Compound	Space group	Method	Ti spin moment [μB]
titanium(III) oxybromide	Pmmn, no. 59	revPBE	0.06